Calculated properties

formula & symmetry & case & theory & remark & result & lab value \\
\hline
M-terbium orthotantalate & - & Mg on the Tb site (Mg$_\text{Tb}$) & HSE06 hybrid DFT & further charges may be stable; 4f levels left out & transition level above valence band (+3/-1) 0.99 eV; transition level below conduction band (+3/-1) 4.72 eV & - \\
rock-salt CdS & Fm-3m & In on Cd's site & HSE06 hybrid DFT & - & transition level above valence band (+1/0) 1.24 eV; transition level below conduction band (+1/0) 0.00 eV & CdS (P63mc): defect level below the conduction band = 33.8 meV (for In, donor, Cd site), defect level below the conduction band = 33.8 meV, or 0.0338 eV (for In, donor) \\
MgCd3Te4 & Amm2 & Al on Mg's site & r2SCAN+rVV10 with HSE06 band edges & - & transition level above valence band (+1/0) 1.90 eV; transition level below conduction band (+1/0) 0.02 eV & - \\
ilmenite lithium metaniobate & - & O interstitial (O$_\text{i}$) & HSE06 hybrid DFT & - & transition level above valence band (+4/+3) 0.28 eV; transition level below conduction band (+4/+3) 5.21 eV; transition level above valence band (+3/+2) 1.06 eV; transition level below conduction band (+3/+2) 4.43 eV; transition level above valence band (+2/+1) 1.39 eV; transition level below conduction band (+2/+1) 4.10 eV & - \\
HfSiO$_{4}$ (hafnium(IV) silicate) & I4$_{1}$/amd & Al on the Si site (Al$_\text{Si}$) & DD-RSH-CAM & further charges may be stable & transition level above valence band (0/-1) 1.99 eV; transition level below conduction band (0/-1) 6.93 eV & - \\
Ca1 S4 Y2 & Pnma & Ca interstitial (Ca$_\text{i}$) & r2SCAN with HSE06 band edges & further charges may be stable & transition level above valence band (+2/+1) 2.34 eV; transition level below conduction band (+2/+1) 0.13 eV; transition level above valence band (+1/0) 2.43 eV; transition level below conduction band (+1/0) 0.03 eV & - \\
K1 S5 Ta1 & P2$_{1}$/c & missing S atom (v$_\text{S}$), 4e (0.2, 0.22, 0.81) & DD-RSH-CAM & - & transition level above valence band (0/-1) 2.53 eV; transition level below conduction band (0/-1) 0.45 eV & - \\
Sr3Al2P4 & C2/c & Si on Al's site & HSE06 hybrid DFT & further charges may be stable & transition level above valence band (+1/-1) 1.86 eV; transition level below conduction band (+1/-1) 0.11 eV & - \\
HfO2 & Pca21 & Sr on Hf's site next to Ta on Hf's site & PBE0 & the host may rearrange around Sr_Hf–Ta_Hf(+1) & transition level above valence band (+1/-1) 1.44 eV & - \\
cubic spinel trigermanium tetranitride & - & Ge on the N site (Ge$_\text{N}$) & r2SCAN with HSE06 band edges & - & transition level above valence band (+3/+1) 1.92 eV; transition level below conduction band (+3/+1) 1.52 eV; transition level above valence band (+1/0) 2.10 eV; transition level below conduction band (+1/0) 1.34 eV; transition level above valence band (0/-1) 2.53 eV; transition level below conduction band (0/-1) 0.91 eV & - \\
monoclinic gallia & - & vacancy–Be defect pair (v$_\text{Ga}$–Be$_\text{Ga}$) & HSE06 hybrid DFT & Be_Ga–v_Ga(+1) can rearrange into a lower defect; a lower state of Be_Ga–v_Ga(+1) may be missing; Be_Ga–v_Ga(0) can rearrange into a lower defect; Be_Ga–v_Ga can rearrange into a lower defect & transition level above valence band (+1/0) 1.63 eV; transition level below conduction band (+1/0) 2.56 eV & - \\
Ag3 Nb1 S4 & P$\bar{4}$3m & H in an interstitial position (H$_\text{i}$) & HSE06 hybrid DFT & - & transition level above valence band (+1/0) 1.21 eV; transition level below conduction band (+1/0) 1.35 eV; transition level above valence band (0/-1) 1.93 eV; transition level below conduction band (0/-1) 0.63 eV & - \\
Ca2 La1 Nb1 O6 & Pc & missing O atom (v$_\text{O}$), 2a (0.39, 0.43, 0.19) & HSE06 hybrid DFT & further charges may be stable & transition level above valence band (+2/+1) 3.63 eV; transition level below conduction band (+2/+1) 1.47 eV; transition level above valence band (+1/0) 4.28 eV; transition level below conduction band (+1/0) 0.82 eV & - \\
Cd1 S1 Te4 Zn4 & Imm2 & missing S atom (v$_\text{S}$) & HSE06 hybrid DFT & further charges may be stable & transition level above valence band (+2/0) 0.58 eV; transition level below conduction band (+2/0) 1.43 eV; transition level above valence band (0/-2) 1.72 eV; transition level below conduction band (0/-2) 0.29 eV & - \\
melt-quenched amorphous SiN$_{1.333}$ & - & Cu on the Si site (Cu$_\text{Si}$), site-to-site average & HSE06 hybrid DFT & this method failed its lab check in oxides; a learned potential made the glass & transition level above valence band (0/-2) 1.31 eV; transition level below conduction band (0/-2) 2.90 eV & - \\
AgTaO3 & R-3c & Ta on Ag's site & DD-RSH-CAM & further charges may be stable & transition level above valence band (+4/+3) 4.23 eV; transition level below conduction band (+4/+3) 0.02 eV; transition level above valence band (+3/+2) 4.24 eV; transition level below conduction band (+3/+2) 0.00 eV; transition level above valence band (+2/+1) 4.24 eV; transition level below conduction band (+2/+1) 0.00 eV & - \\
C1 Hf2 N4 & P$\bar{3}$m1 & Nb on the Hf site (Nb$_\text{Hf}$) & HSE06 hybrid DFT & - & transition level above valence band (+1/0) 2.69 eV; transition level below conduction band (+1/0) 0.85 eV; transition level above valence band (0/-1) 2.99 eV; transition level below conduction band (0/-1) 0.55 eV & - \\
In1 La1 O4 Sr1 & Pca2$_{1}$ & La on the Sr site (La$_\text{Sr}$) & r2SCAN with HSE06 band edges & - & transition level above valence band (+1/-1) 4.12 eV; transition level below conduction band (+1/-1) 0.19 eV & - \\
baddeleyite-type niobium(V) oxynitride & - & missing Nb atom (v$_\text{Nb}$) & HSE06 hybrid DFT & - & transition level above valence band (+3/+1) 1.33 eV; transition level below conduction band (+3/+1) 1.44 eV; transition level above valence band (+1/-5) 1.98 eV; transition level below conduction band (+1/-5) 0.79 eV & - \\
B13 C2 Li1 & Imma & H in an interstitial position (H$_\text{i}$) & HSE06 hybrid DFT & - & transition level above valence band (+1/-1) 1.27 eV; transition level below conduction band (+1/-1) 2.13 eV & - \\
CaFe2O4-type magnesium aluminium oxide & - & O interstitial (O$_\text{i}$) & HSE06 hybrid DFT & - & transition level above valence band (+2/0) 0.33 eV; transition level below conduction band (+2/0) 6.80 eV; transition level above valence band (0/-2) 4.07 eV; transition level below conduction band (0/-2) 3.07 eV & - \\
sinoite (disilicon dinitride oxide) & - & missing N atom (v$_\text{N}$) & PBE0 & v_N(0) can rearrange into a lower defect; v_N can rearrange into a lower defect & transition level above valence band (+1/0) 3.39 eV; transition level above valence band (0/-1) 4.00 eV & - \\
α-Y$_{2}$TiO$_{5}$ & - & Ti interstitial (Ti$_\text{i}$) & DD-RSH-CAM & further charges may be stable & transition level above valence band (+1/0) 6.71 eV; transition level below conduction band (+1/0) 0.20 eV & - \\
Ba1 Bi2 O4 & C2/m & Bi on the Ba site (Bi$_\text{Ba}$) & HSE06 hybrid DFT & further charges may be stable & transition level above valence band (+3/+1) 0.36 eV; transition level below conduction band (+3/+1) 3.36 eV & - \\